Calculated properties

1. Mg(OH)Cl [P63mc]: r2SCAN+rVV10 hole mass (in the ab plane) 1.4 m_e, hole mass (along c) 19 m_e
2. FeRuPt<sub>6</sub> [C2/m]: r²SCAN computed band gap with spin-orbit coupling 0.00 eV
3. FeV(PO<sub>4</sub>)<sub>2</sub>F<sub>2</sub> [P-1]: r2SCAN+U nearest neighbours (P–O) 1.51 Å, nearest neighbours (V–O) 1.81 Å, nearest neighbours (V–F) 1.86 Å, nearest neighbours (Fe–O) 1.96 Å
4. Tl<sub>3</sub>PbCl<sub>5</sub> [P4<sub>1</sub>]: r2SCAN+rVV10 shifted to the HSE06 gap refractive index at long wavelengths 2.18, electronic permittivity 4.73, refractive index at 589 nm 2.27, birefringence at long wavelengths 0.012, birefringence at 589 nm 0.016, Abbe number 18
5. LaYMg<sub>2</sub> [Fm-3m]: r²SCAN unscreened plasma energy of free electrons 3.15 eV, lowest plasmon 4.89 eV, width of clear window above plasmon 0.00 eV, plasmonic quality −ε1/ε2 at 633 nm 0.17, sunlight absorbed by an opaque piece 42 %, daylight through a 10 nm film 28 %
6. MgZn<sub>6</sub>O<sub>7</sub> [I-4m2], substitutional Al on the Zn site (site 1 of 3), with 8.33% aluminum: r²SCAN lattice constant a 3.227 Å, lattice constant c 31.71 Å, mean distance from the doped site to its 4 nearest neighbours 1.792 Å, change in volume per atom -0.035 %
7. delafossite YCuO<sub>2</sub> [R-3m], +2% isotropic strain within the (0001) plane: B3LYP computed band gap 4.49 eV; vs observed: unstrained YCuO2 (phase not stated): optical gap = 3.5 eV
8. Gd<sub>3</sub>(BO<sub>3</sub>)<sub>2</sub>F<sub>3</sub> [C2/c], at T = 300 K: r²SCAN lattice thermal conductivity (a) 1.8 W/(m K), lattice thermal conductivity (b) 1.9 W/(m K), lattice thermal conductivity (c) 2.1 W/(m K)
9. amorphous yttrium aluminum hafnium oxide (Al/(Y+Al+Hf) = 0.31, Hf/(Y+Al+Hf) = 0.22): r2SCAN+rVV10 (remark: a learned potential made the glass) harmonic heat capacity (100 K) 0.165 J/(g K), harmonic heat capacity (150 K) 0.256 J/(g K), harmonic heat capacity (200 K) 0.328 J/(g K), harmonic heat capacity (250 K) 0.381 J/(g K), harmonic heat capacity (300 K) 0.421 J/(g K), harmonic heat capacity (400 K) 0.472 J/(g K)
10. Nb<sub>4</sub>GaB [P4/mcc]: r²SCAN absorption of a small sphere in water (400 to 700 nm) 11 μm²/μm³, absorption of a small sphere in water (700 to 1350 nm) 3.5 μm²/μm³
11. PdAg<sub>4</sub>Au<sub>3</sub> [C2/m]: r²SCAN mean Bader basin volume (Pd) 16.5 Å³, mean Bader basin volume (Ag) 16.0 Å³, mean Bader basin volume (Au) 18.5 Å³
12. SiGe (110) (F-43m)/CuGaS<sub>2</sub> (101) (I-42d) stack: r2SCAN+rVV10 work of separation 1.27 J/m², shortest distance across 2.24 Å, interface dipole 0.147 eV
13. Sr10Mg5WMo4O30 [P-1]: r²SCAN computed band gap with spin-orbit coupling 2.61 eV
14. YAlO<sub>3</sub> [Pnma], interstitial Y, at the allowed chemical potentials that minimize its formation energy: r2SCAN with HSE06 band edges formation energy with Fermi level at valence band top (charge +2) 1.53 eV, formation energy with Fermi level at valence band top (charge +1) 6.74 eV, formation energy with Fermi level at valence band top (charge 0) 13.15 eV, formation energy with Fermi level at valence band top (charge -1) 19.70 eV, formation energy with Fermi level at valence band top (charge -2) 26.51 eV
15. Y<sub>3</sub>C<sub>2</sub> [P-3m1]: rev-vdW-DF2 net moment 0.00 μB/atom
16. Cs<sub>3</sub>Ce<sub>2</sub>ScS<sub>6</sub> [C2/m]: r2SCAN+rVV10 magnetisation 0.066 T
17. La<sub>3</sub>YSb<sub>2</sub> [Immm]: r2SCAN+rVV10 plasma frequency 2.63 eV, rms Fermi velocity 3.27 ×10⁵ m/s, resistivity times mean free path 25.5 ×10⁻¹⁶ Ω m², lowest plasma frequency 1.91 eV, highest plasma frequency 3.11 eV, resistivity times mean free path along best axis 18.7 ×10⁻¹⁶ Ω m²
18. Nb2CAs MAX phase [P63/mmc]: r²SCAN resistivity at 300 K (a) 20 μΩ cm, resistivity at 300 K (c) 15 μΩ cm; vs observed: resistivity = 130 μΩ cm (211 MAX phase, 300 K)
19. RuNi2Cu [P-6m2], -2.25% uniaxial strain along [1-100], other dimensions held: HSE density of states within about 0.2 eV of the Fermi level 0.613 states/eV per atom, mean Fermi velocity 5.093 10⁵ m/s
20. ordered NaI<sub>0.8</sub>Br<sub>0.2</sub> [I4/mmm]: r2SCAN+rVV10 field gradient Vzz (Br) -0.36 ×10²¹ V/m², field gradient's asymmetry (Br) 0.00, quadrupole coupling size (Br) 2.65 MHz, highest NQR line (Br) 1.33 MHz
21. FeRuP<sub>8</sub> [P-1]: HSE computed least direct gap 1.57 eV
22. C [Fd-3m]: r²SCAN gap slope with pressure 5.2 meV/GPa, computed gap slope with log volume -2.35 eV, computed least direct gap slope with log volume -2.83 eV, hydrostatic bulk modulus 451 GPa; vs observed: pressure slope of the gap = 5 meV/GPa (diamond, single crystal, indirect gap, natural diamond), bulk modulus = 442 GPa (cubic, 298 K)
23. Y<sub>5</sub>CuS<sub>4</sub> [C2/m]: r²SCAN (remark: metallic, and in good metals electrons carry most of the heat) bulk over shear modulus 1.68, longitudinal sound speed 5.62 km/s, transverse sound speed 3.23 km/s, mean sound speed 3.59 km/s, Debye temperature 384 K, minimum lattice thermal conductivity 0.87 W/(m K)
24. WSe<sub>2</sub> [P-6m2]: r2SCAN with spin–orbit coupling (remark: The undoped crystal's own electrons and holes change the coefficient by 10 μV/K or more up to 10¹⁸ per cm³ at 900 K, and the second set's often at heavier doping and lower temperature too. Those values hang on the gap, and on giving electrons and holes the same relaxation time. r2SCAN usually makes a gap too narrow. HSE06 gives these bands a gap of 1.42 eV) undoped conductivity over relaxation time (600 K) 0.00018 ×10¹⁸ per Ω m s, undoped conductivity over relaxation time (900 K) 0.013 ×10¹⁸ per Ω m s
25. La2IrCuAs2O2 [P-4m2]: r²SCAN bulk modulus 95 GPa
26. Y<sub>3</sub>GaN<sub>2</sub> [P6<sub>3</sub>/mmc]: r²SCAN density 5.59 g/cm³, energy above competing phases 117 meV/atom, cohesive energy 5.57 eV/atom, states at Fermi level 0.33 per eV per atom
27. Ta2Ir5Si [I4/mcm]: a learned potential, on a structure that the potential relaxed and DFT didn't volume by a learned potential, on a structure that it relaxed and DFT didn't 15.15 Å³ per atom, formation energy by a learned potential, on a structure that it relaxed and DFT didn't -0.240 eV per atom, energy above rivals by a learned potential, on a structure that it relaxed and DFT didn't 493 meV per atom
28. CTe<sub>2</sub> [Pbcn]: rVV10 (remark: doubtful) mean electron mass 0.59 m_e
29. Cs<sub>2</sub>SiBr<sub>6</sub> [Fm-3m]: r2SCAN+rVV10 nearest neighbours (Si–Br) 2.42 Å, nearest neighbours (Cs–Br) 3.74 Å
30. La<sub>2</sub>OTe<sub>2</sub> [Ibam]: r²SCAN (remark: doubtful) mean electronic relative permittivity 7.792, long-wavelength refractive index (mean over directions) 2.791
31. Ba<sub>2</sub>Pt<sub>8</sub>P [Amm2]: r²SCAN resistivity times mean free path along worst axis 43.8 ×10⁻¹⁶ Ω m²
32. SnPt4S3Se7 [P3m1]: M06-SX computed smallest direct gap 1.339 eV